- BiSb3S6 in #31: r2SCAN+rVV10 total spin moment 0.00 μB/formula unit
- Cr4C3O in #65: GGA-PBEsol (remark: another spin order may be lower) total spin moment 4.78 μB/formula unit
- Ir3Fe3Pd in #63: r²SCAN total spin moment 0.00 μB/formula unit
- CsRbF2 in #225: r²SCAN total spin moment 0.00 μB/formula unit
- LaCeO3 in P3m1: PBEsol+D3(BJ) (remark: another spin order may be lower) total spin moment 1.0 μB/formula unit
- tin selenide in #36: r2SCAN+rVV10 total spin moment 0.00 μB/formula unit
- Ni6RuPt in #123: r²SCAN total spin moment 7.15 μB/formula unit
- BaNiTe3 in #14: r²SCAN total spin moment 0.00 μB/formula unit
- orthorhombic CuFe2S3: optB88-vdW (remark: in its own antiferromagnetic order) total spin moment 0.00 μB/formula unit
- Sr2LaCuNi2Te2O12 in P21: r2SCAN+U total spin moment 0.00 μB/formula unit
- La8PtUTa6O32 in #1: r²SCAN total spin moment 0.00 μB/formula unit